{"formula": "RbCuSb2Te4", "sg": "Cmcm, #63", "xc": "r²SCAN+rVV10", "ΔE vs. competing phases [meV/atom]": 36}
{"formula": "rhombohedral Sb", "sg": "R-3m, #166", "case": "+2% (0001) biaxial strain", "xc": "PBEsol", "c-axis unscreened plasma energy [eV]": 2.080, "total energy per atom referenced to zero strain [meV/atom]": 7.373, "avg. in-plane stress (+ = tension) [GPa]": 1.921}
{"formula": "NiPb2Bi4", "sg": "I4/mmm, #139", "xc": "r²SCAN", "net magnetization [μB per atom]": 0.0}
{"formula": "PbHfSe3", "sg": "Pnma, #62", "xc": "r²SCAN+rVV10", "min. optical phonon freq. [cm⁻¹]": 22, "wavenumber of the highest vibrational mode at the Brillouin zone center with TO–LO splitting [cm⁻¹]": 221}
{"formula": "NaCaAs", "sg": "P4/nmm, #129", "xc": "PBEsol", "orientationally averaged effective hole mass (harmonic average) [m_0]": 2.365}
{"formula": "MnScSb2O6", "sg": "P1", "xc": "r²SCAN+rVV10", "bulk modulus K [GPa]": 39}
{"formula": "YOI", "sg": "C2/m, #12", "xc": "r²SCAN+D4, averaged at 300 K", "avg. mh* [m_0]": 1.03}
{"formula": "GaSiS", "sg": "R-3m, #166", "xc": "r²SCAN+rVV10", "calculated band gap Eg [eV]": 1.4}